First-principles data

We ran r²SCAN+D4+SOC on a sheet of InTe (R-3m) (3 layers) and found that its hole mass (harmonic mean over directions) is 6.295 m_e.

We ran DFT-HSE06 on Hf3Ti2NbCoSb2 (Amm2) and found that its formation energy is -0.4 eV per atom.